{"formula": "YGa2", "sg": "#191", "experiment": "a = 4.217, c = 4.111 Å (AlB2 type)", "xc": "r2SCAN", "unit cell dimension a [angstrom]": 4.173, "lattice constant c [angstrom]": 4.144, "ρ_calc [g/cm^3]": 6.069, "mean NN distance [angstrom]": 2.665}